r2SCAN meta-GGA run on Ba2IrCu (R3m, rhombohedral), -0.75% biaxial strain in the (0001) plane (remark: without LO-TO splitting) finished: highest zone-center phonon = 193 cm-1
r2SCAN meta-GGA run on CrMnAs2 (P-3m1) finished: mean Bader basin volume (Cr) = 11.4 Å³, mean Bader basin volume (Mn) = 11.6 Å³, mean Bader basin volume (As) = 23.3 Å³
r2SCAN meta-GGA run on defect chalcopyrite zinc thiogallate finished: distance to the next valence band = 0.00 eV
r2SCAN meta-GGA run on Ca3NiSn3 (C2/m, monoclinic) finished: resistivity times mean free path along worst axis = 59.2 ×10⁻¹⁶ Ω m²
HSE06 hybrid DFT run on AgRhF6 (P21/c, monoclinic) finished: computed least direct gap = 1.54 eV
r2SCAN meta-GGA run on AgAuZnSiS4 (I-4, tetragonal), +2% biaxial strain in the (001) plane, other dimensions held finished: energy relative to the unstrained cell = 7.143 meV/atom, mean in-plane stress, positive in tension = 2.756 GPa
r²SCAN+rVV10 run on MnCrS4 (P2/m, monoclinic) finished: resistivity times mean free path along worst axis = 38.7 ×10⁻¹⁶ Ω m², spin polarisation of current = 57 %
r²SCAN+rVV10 run on Pr2BC (C2/m, monoclinic) finished: elastic constant (C11) = 60.2 GPa, elastic constant (C12) = 24.8 GPa, elastic constant (C13) = 22.9 GPa, elastic constant (C22) = 99.7 GPa, elastic constant (C23) = 26.3 GPa, elastic constant (C33) = 168 GPa
r2SCAN meta-GGA run on YNb2Fe9 (R-3m, rhombohedral) finished: mean Bader charge (Y) = 1.64 e, mean Bader charge (Nb) = 0.89 e, mean Bader charge (Fe) = -0.38 e
r2SCAN meta-GGA run on Pt5AgP2 (Immm) finished: absorption of a small sphere in water (400 to 700 nm) = 16 μm²/μm³, absorption of a small sphere in water (700 to 1350 nm) = 5.1 μm²/μm³
DD-r²SCANH with spin-orbit coupling run on Mg6Ge2Si (Immm, orthorhombic) finished: computed band gap = 0.64 eV
r2SCAN meta-GGA run on CaZn7O8 (P3m1, trigonal) finished: volume = 12.4 Å³/atom
r²SCAN+rVV10 run on BaPtSb (P-6m2, hexagonal) finished: absorption of a small sphere in water (400 to 700 nm) = 29 μm²/μm³, absorption of a small sphere in water (700 to 1350 nm) = 4.7 μm²/μm³
r2SCAN meta-GGA run on Zr5Pb3O (P63/mcm, hexagonal) finished: electrons per atom (filled shells, Zr 4d) = 3.0, band centre from the Fermi level (filled shells, Zr 4d) = -2.01 eV, electrons per atom (filled shells, Pb 6s) = 1.4, band centre from the Fermi level (filled shells, Pb 6s) = -9.53 eV, electrons per atom (filled shells, Pb 6p) = 2.9, band centre from the Fermi level (filled shells, Pb 6p) = -2.89 eV
r²SCAN+rVV10 run on Y5Bi3S (P63/mcm, hexagonal) finished: shear modulus = 43.8 GPa, Young's modulus = 109 GPa, Poisson ratio = 0.25, density = 7.76 g/cm³, hydrostatic bulk modulus = 71.6 GPa, universal anisotropy index = 0.08
r²SCAN with HSE06 band edges run on beta-trilithium phosphate, substitutional N on the O site, site 4b at 0.21 0.69 0.4, in the growth that favours it most finished: formation energy with Fermi level in mid gap = 1.57 eV